We ran r²SCAN on intermetallic Mg₂Pd₉Zn (P4/mmm, no. 123) and found that its imaginary part of the interband dielectric function at 0.5 eV is 94, its imaginary part of the interband dielectric function at 0.75 eV is 54, its imaginary part of the interband dielectric function at 1 eV is 24, its imaginary part of the interband dielectric function at 1.25 eV is 17, its imaginary part of the interband dielectric function at 1.5 eV is 17 and its imaginary part of the interband dielectric function at 2 eV is 17.

When C15 HfW₂ is calculated with r²SCAN, the imaginary part of the interband dielectric function at 0.5 eV is 13, the imaginary part of the interband dielectric function at 0.75 eV is 15, the imaginary part of the interband dielectric function at 1 eV is 29, the imaginary part of the interband dielectric function at 1.25 eV is 29, the imaginary part of the interband dielectric function at 1.5 eV is 30 and the imaginary part of the interband dielectric function at 2 eV is 33.

When Sr2YRh4Sn3 (P-4m2) is calculated with r²SCAN, the imaginary part of the interband dielectric function at 0.5 eV is 63, the imaginary part of the interband dielectric function at 0.75 eV is 38, the imaginary part of the interband dielectric function at 1 eV is 27, the imaginary part of the interband dielectric function at 1.25 eV is 24, the imaginary part of the interband dielectric function at 1.5 eV is 18 and the imaginary part of the interband dielectric function at 2 eV is 16.

When the thulium rhodium carbide TmRh₃C (Pm3̄m, no. 221) is calculated with r²SCAN, the imaginary part of the interband dielectric function at 3 eV is 16 and the imaginary part of the interband dielectric function at 5 eV is 12.

When intermetallic Ca₂Pd₃Bi₄ (I4/mmm, no. 139) is calculated with r2SCAN+rVV10, the imaginary part of the interband dielectric function at 0.5 eV is 66, the imaginary part of the interband dielectric function at 0.75 eV is 52, the imaginary part of the interband dielectric function at 1 eV is 39, the imaginary part of the interband dielectric function at 1.25 eV is 28, the imaginary part of the interband dielectric function at 1.5 eV is 20 and the imaginary part of the interband dielectric function at 2 eV is 10.

When intermetallic Cu₅AuZn₄ (P4/mmm, no. 123) is calculated with r²SCAN, the imaginary part of the interband dielectric function at 0.5 eV is 66, the imaginary part of the interband dielectric function at 0.75 eV is 22, the imaginary part of the interband dielectric function at 1 eV is 17, the imaginary part of the interband dielectric function at 1.25 eV is 12, the imaginary part of the interband dielectric function at 1.5 eV is 7.7 and the imaginary part of the interband dielectric function at 2 eV is 2.5.

When the palladium gold boride Pd₈Au₂B (Imm2, no. 44) is calculated with r²SCAN, the imaginary part of the interband dielectric function at 0.5 eV is 112, the imaginary part of the interband dielectric function at 0.75 eV is 55, the imaginary part of the interband dielectric function at 1 eV is 39, the imaginary part of the interband dielectric function at 1.25 eV is 30, the imaginary part of the interband dielectric function at 1.5 eV is 25 and the imaginary part of the interband dielectric function at 2 eV is 19.

When intermetallic Ru₂TaIn (P4/mmm, no. 123) is calculated with r²SCAN, the imaginary part of the interband dielectric function at 3 eV is 26 and the imaginary part of the interband dielectric function at 5 eV is 10.

When the zirconium palladium silicide Zr₂Pd₃Si₄ (Cmce, no. 64) is calculated with r²SCAN, the imaginary part of the interband dielectric function at 0.5 eV is 45, the imaginary part of the interband dielectric function at 0.75 eV is 36, the imaginary part of the interband dielectric function at 1 eV is 30, the imaginary part of the interband dielectric function at 1.25 eV is 29, the imaginary part of the interband dielectric function at 1.5 eV is 26 and the imaginary part of the interband dielectric function at 2 eV is 19.

We ran r²SCAN on intermetallic Fe₇Ir (Im3̄m, no. 229) and found that its imaginary part of the interband dielectric function at 0.5 eV is 69, its imaginary part of the interband dielectric function at 0.75 eV is 40, its imaginary part of the interband dielectric function at 1 eV is 31, its imaginary part of the interband dielectric function at 1.25 eV is 30, its imaginary part of the interband dielectric function at 1.5 eV is 25 and its imaginary part of the interband dielectric function at 2 eV is 20.

When Pa3Pd2Si4 (C2/m) is calculated with r²SCAN, the imaginary part of the interband dielectric function at 3 eV is 11 and the imaginary part of the interband dielectric function at 5 eV is 12.

When Y₄CI₅ (C2/m, no. 12) is calculated with r2SCAN+rVV10, the imaginary part of the interband dielectric function at 0.5 eV is 2.1, the imaginary part of the interband dielectric function at 0.75 eV is 1.8, the imaginary part of the interband dielectric function at 1 eV is 1.4, the imaginary part of the interband dielectric function at 1.25 eV is 9.0, the imaginary part of the interband dielectric function at 1.5 eV is 4.6 and the imaginary part of the interband dielectric function at 2 eV is 4.9.

When the titanium chromium silicide Ti₂Cr₃Si (R3̄m, no. 166) is calculated with r²SCAN, the imaginary part of the interband dielectric function at 3 eV is 21 and the imaginary part of the interband dielectric function at 5 eV is 10.

We ran r²SCAN on intermetallic Sr₂Cu₂Ga (Immm, no. 71) and found that its imaginary part of the interband dielectric function at 0.5 eV is 33, its imaginary part of the interband dielectric function at 0.75 eV is 46, its imaginary part of the interband dielectric function at 1 eV is 36, its imaginary part of the interband dielectric function at 1.25 eV is 25, its imaginary part of the interband dielectric function at 1.5 eV is 18 and its imaginary part of the interband dielectric function at 2 eV is 11.

When Zr2Pd2Bi (P4/mbm) is calculated with r²SCAN, the imaginary part of the interband dielectric function at 3 eV is 16 and the imaginary part of the interband dielectric function at 5 eV is 8.5.

We ran r²SCAN on intermetallic La₄Co₃Al₁₆ (P4/mmm, no. 123) and found that its imaginary part of the interband dielectric function at 3 eV is 21 and its imaginary part of the interband dielectric function at 5 eV is 7.7.

When the niobium manganese silicide Nb₂Mn₃Si (P6₃/mmc, no. 194) is calculated with r²SCAN, the imaginary part of the interband dielectric function at 3 eV is 18 and the imaginary part of the interband dielectric function at 5 eV is 11.

We ran r²SCAN on NbV₃C₂P₂ (P3m1, no. 156) and found that its imaginary part of the interband dielectric function at 3 eV is 13 and its imaginary part of the interband dielectric function at 5 eV is 12.

When purple plague (AuAl₂) is calculated with r²SCAN, the imaginary part of the interband dielectric function at 0.5 eV is 39, the imaginary part of the interband dielectric function at 0.75 eV is 11, the imaginary part of the interband dielectric function at 1 eV is 4.6, the imaginary part of the interband dielectric function at 1.25 eV is 2.7, the imaginary part of the interband dielectric function at 1.5 eV is 1.8 and the imaginary part of the interband dielectric function at 2 eV is 1.3.

When intermetallic Ba₂Mg₃Ga (R3̄m, no. 166) is calculated with r²SCAN, the imaginary part of the interband dielectric function at 0.5 eV is 81, the imaginary part of the interband dielectric function at 0.75 eV is 65, the imaginary part of the interband dielectric function at 1 eV is 32, the imaginary part of the interband dielectric function at 1.25 eV is 19, the imaginary part of the interband dielectric function at 1.5 eV is 17 and the imaginary part of the interband dielectric function at 2 eV is 14.

When intermetallic Zr₂ZnGa (P4/mmm, no. 123) is calculated with r²SCAN, the imaginary part of the interband dielectric function at 3 eV is 16 and the imaginary part of the interband dielectric function at 5 eV is 8.6.

When Ba2C (P4/mmm) is calculated with r²SCAN, the imaginary part of the interband dielectric function at 0.5 eV is 24, the imaginary part of the interband dielectric function at 0.75 eV is 18, the imaginary part of the interband dielectric function at 1 eV is 16, the imaginary part of the interband dielectric function at 1.25 eV is 13, the imaginary part of the interband dielectric function at 1.5 eV is 8.7 and the imaginary part of the interband dielectric function at 2 eV is 4.8.

When the barium gold tin antimonide Ba₂Au₆SnSb (C2/m, no. 12) is calculated with r²SCAN, the imaginary part of the interband dielectric function at 3 eV is 7.6 and the imaginary part of the interband dielectric function at 5 eV is 4.9.

We ran r²SCAN on Na2In3Ge (Cm) and found that its imaginary part of the interband dielectric function at 0.5 eV is 18, its imaginary part of the interband dielectric function at 0.75 eV is 13, its imaginary part of the interband dielectric function at 1 eV is 17, its imaginary part of the interband dielectric function at 1.25 eV is 19, its imaginary part of the interband dielectric function at 1.5 eV is 18 and its imaginary part of the interband dielectric function at 2 eV is 24.